Simulation summary

Formula & Space group & Method & Result \\
\hline
elpasolite K$_2$NaInF$_6$ & - & optB88-vdW & unit cell volume 635.0 Å³; number of formula units Z 4 \\
NiCo$_2$GeSi$_2$ & P4mm, #99 & PET-OMat-S (machine-learned potential) & cell volume (Z = 1) 70.51 Å³ \\
CoCu$_5$Al & I4mm, #107 & DFT (r2SCAN) & cell volume V 165.6 Å³; number of formula units Z 2 \\
Y$_2$ScAlO$_6$ & R$\bar{3}$, #148 & DFT (PBEsol) & unit cell volume (hexagonal axes) 337.1 Å³; number of atoms in the cell 30 \\